DFT results

r²SCAN run on monoclinic Ti₄Pb₂O₉F₂ (space group C2/m) finished: mean on site force constant (Pb) = 83 N/m, mean on site force constant (Ti) = 352 N/m, mean on site force constant (O) = 201 N/m, mean on site force constant (F) = 68 N/m
r2SCAN+SOC run on monoclinic La₃SbO₃ (space group C2/m), conduction-band electrons (remark: The undoped crystal's own electrons and holes change the coefficient by 10 μV/K or more up to 10¹⁹ per cm³ at 900 K, and the second set's often at heavier doping and lower temperature too. Those values, of which some even have their sign reversed, hang on the gap, and on giving electrons and holes the same relaxation time. r2SCAN usually makes a gap too narrow. HSE06 gives these bands a gap of 1.26 eV) finished: Seebeck coefficient at 300 K (doping 1e+18 per cm³) = -597 μV/K, Seebeck coefficient at 300 K (doping 1e+19 per cm³) = -400 μV/K, Seebeck coefficient at 300 K (doping 1e+20 per cm³) = -211 μV/K, Seebeck coefficient at 300 K (doping 1e+21 per cm³) = -77 μV/K
r²SCAN run on LaPd8P2 (space group C2/m) finished: colour CIELAB (L*) = 79, colour CIELAB (a*) = 4, colour CIELAB (b*) = 2, colour CIELAB (C*) = 4
r²SCAN run on MgHf3P4 (space group P2/c) finished: electrons per atom (filled shells, Hf 5d) = 3.0, electrons per atom (filled shells, P 3p) = 4.1, band centre from the Fermi level (filled shells, P 3p) = -3.91 eV
r²SCAN run on orthorhombic palladium disulfide (space group Pnnm) finished: absorption of a small sphere in water (400 to 700 nm) = 24 μm²/μm³, absorption of a small sphere in water (700 to 1350 nm) = 12 μm²/μm³
r2SCAN with HSE06 band edges run on ZrRuSi deposited on GaN(0001) (remark: this method failed its lab check) finished: electron barrier = 1.35 eV, hole barrier = 1.80 eV
HSE run on amorphous SnO2, O vacancy, mean over sites (remark: this method missed its lab check; a learned potential made the glass; only 1 of 6 sites gave a value) finished: vertical level above valence band (charge +1 to +2) = 1.52 eV, vertical level below conduction band (charge +1 to +2) = 0.89 eV, vertical level above valence band (charge +1 to 0) = 2.94 eV, vertical level below conduction band (charge +1 to 0) = -0.53 eV
r2SCAN+rVV10 run on CuInZrTeSe2 (space group Cmcm) finished: states at the Fermi level per eV per atom of its element (Se 4p) = 0.006
r2SCAN shifted to the HSE06 gap run on tetragonal La₃O₄At (space group P4/mmm) finished: refractive index at 589 nm (across c) = 2.22, refractive index at 589 nm (along c) = 2.10
r²SCAN run on AuIn6Ge2 (space group P-62m) finished: states at Fermi level with spin-orbit coupling = 0.38 per eV per atom
GGA-PBEsol run on tetragonal PdNiTi₄ (space group P4/mmm) finished: lowest optical phonon at the zone centre (negative if imaginary) = 111.1 cm⁻¹
r2SCAN on a learned potential's paths run on Ba2In2O5 (space group Ima2), Ba migration by the vacancy mechanism, charge: 2, path: the easiest finished: migration barrier = 1.74 eV
r²SCAN run on tetragonal Ga₂ZnRhBa (space group P4/mmm) (remark: metallic, and in good metals electrons carry most of the heat) finished: bulk over shear modulus = 1.84, longitudinal sound speed = 4.43 km/s, transverse sound speed = 2.48 km/s, mean sound speed = 2.76 km/s, Debye temperature = 291 K, minimum lattice thermal conductivity = 0.65 W/(m K)
r2SCAN+rVV10 run on Fr4I3Cl (space group Cmmm) finished: energy above hull = 70 meV/atom, density = 4.87 g/cm³, formation energy with spin-orbit coupling = -1.797 eV/atom
r²SCAN run on orthorhombic Al₂NiHf (space group Cmcm) finished: mean interband ε2 from 800 to 2500 nm = 29
r2SCAN+U, scaled to measurement run on monoclinic ordered K₀.₅Na₀.₅MgSi₂O₅F (space group C2) finished: energy of Mn²⁺'s emission from r2SCAN+U = 1.75 eV